Calculated properties

## GaKSSe (space group R3m)
vdW-DF2 results
cell volume V (hexagonal axes): 622.5 Å³
number of atoms in the cell: 24

## PtS₄Ta (space group P2/m)
PBE+D3(BJ) results
cell volume V (Z = 1): 114.8 Å³
volume per atom: 19.13 Å³

## SnPbSeTe (space group P4/nmm)
rVV10 results
cell volume V (Z = 2): 256.5 Å³

## BaSrZrTiO6 (space group P4/nmm)
rigid-ion Morse (force field) results
cell volume V: 268.5 Å³
number of formula units Z: 2
volume per atom: 13.42 Å³

## Al₂GaInS₂Se₂ (space group Cm)
SCAN+rVV10 results
cell volume V (16 atoms): 388.7 Å³

## GeLaO₆Ta (space group P4₂nm)
r2SCAN results
cell volume V: 227.1 Å³
number of formula units Z: 2
volume per atom: 12.62 Å³

## OTeZr (space group P4/nmm)
r2SCAN results
cell volume V (6 atoms): 124.3 Å³

## jalpaite (Ag₃CuS₂)
optB86b-vdW results
cell volume V (Z = 8): 851.5 Å³

## Pd₂PtZr (space group P4/mmm)
r²SCAN+rVV10 results
cell volume V: 63.87 Å³
number of formula units Z: 1

## C₃Ge₂Pb (space group P3m1)
PBEsol results
cell volume V: 85.53 Å³
number of formula units Z: 1

## MoTa₅ (space group Cmmm)
HISS results
cell volume V: 211.3 Å³
number of formula units Z: 2
volume per atom: 17.61 Å³

## As₂La₃S (space group P3̄m1)
revTPSS results
cell volume V (Z = 1): 167.2 Å³
volume per atom: 27.86 Å³